Simulation summary

r2SCAN gives TiFeNiGa (F-43m) (remark: not the ground state) a volume of the unit cell of 199.2 Å³ and a number of atoms in the cell of 16.
r2SCAN predicts that MoRhGe (P-62m) has a cell volume of 133.8 Å³, a number of atoms in the cell of 9 and a volume per atom of 14.87 Å³.
PBEsol gives BaNb2F6 (P-31m) a unit cell volume (9 atoms) of 133.5 Å³.
r²SCAN+SOC gives VGa (Cmcm) a unit cell volume (Z = 4) of 111.3 Å³.